DFT results

| Formula | Symmetry | Method | Distance to the next valence band [eV] |
|---|---|---|---|
| triclinic BaAsF₅ | P1̄ | r2SCAN | 0.00 |